First-principles data

When Na₄PdPtH₄ (Cmmm) is calculated with mBEEF, the calculated band gap is 0.0 eV. We ran r²SCAN with HSE06 band edges on Ge_Zr in scheelite ZrGeO₄ (remark: further charges may be stable) and found that its emission width at 300 K (hole capture at charge -2) is 0.66 eV. When the (001) surface of BiS₂ (C2/m) (S-terminated, with Bi beneath and, on the other side, S-terminated, with Bi, S and S beneath) is calculated with r²SCAN+rVV10, the mean surface energy is 0.31 J/m² and the mean tensile surface stress averaged over directions is 0.4 N/m. When CdIrF6 (R-3) is calculated with r2SCAN meta-GGA, the electrons per atom (filled shells, Cd 4d) is 9.9, the band centre from the valence band top (filled shells, Cd 4d) is -7.10 eV, the electrons per atom (filled shells, Ir 5d) is 6.4, the band centre from the valence band top (filled shells, Ir 5d) is -3.24 eV, the electrons per atom (filled shells, F 2p) is 5.6 and the band centre from the valence band top (filled shells, F 2p) is -4.66 eV. When Fe₃Co₂Pt₃ (Immm) is calculated with r2SCAN meta-GGA, the bulk modulus is 211 GPa. When RbPbCl₃ (R-3) is calculated with r²SCAN+rVV10, the calculated least direct gap is 4.16 eV and the calculated band gap with spin-orbit coupling is 3.48 eV. We ran DFT (PBEsol) on TiV₄As₃ (Pnma) and found that its shear modulus is 70 GPa and its Young's modulus is 185 GPa. When Na₃Cd₂NpSe₆ (C2/m) is calculated with r²SCAN+rVV10, the volume is 24 Å³/atom.